Formula; Symmetry; Functional; Energy above hull [meV/atom]; Cohesive energy [eV/atom]; Density [g/cm³]; Formation energy with spin-orbit coupling [eV/atom]
trigonal IrGaLaO6; P-31c, no. 163; DFT-r2SCAN; 11; 5.40; 6.91; -1.977